Calculated properties

r2SCAN meta-GGA gives cadmium tin nitride [No. 122] a density of 6.854 g/cm³, a mean distance to the nearest neighbour of 2.122 Å, a lattice constant a of 5.090 Å, a lattice constant c of 9.693 Å and a mean distance from Cd to its 4 nearest neighbours of 2.278 Å.
r2SCAN+U predicts that nickel bromate [No. 4] has a density of 4.12 g/cm³ and an energy above competing phases of 86 meV/atom.
r2SCAN+rVV10 gives HgZnSn2As4 [I-4] a density of 6.30 g/cm³, an energy above competing phases of 14 meV/atom and a cohesive energy of 2.84 eV/atom.
r2SCAN meta-GGA predicts that Nb$_2$Te$_4$O$_{13}$ [No. 2] has a density of 5.37 g/cm³, an energy above competing phases of -13 meV/atom and a cohesive energy of 4.84 eV/atom.